Calculated properties

- Ge3 Hf2 Sc2 Zr1 (110) (Cmcm): DFT (r2SCAN) surface energy 1.72 J/m²
- V4 Zn5 (100) (I4/mmm), terminated by 2 Zn over V: DFT (r2SCAN) surface energy 1.79 J/m²
- Ba2 Pd1 (100) (Fd-3m): DFT (r2SCAN) surface energy 0.37 J/m²
- C1 N2 Nb1 Ti2 (110) (I4mm), 10.7 Å film: DFT (PBEsol) surface energy 1.61 J/m²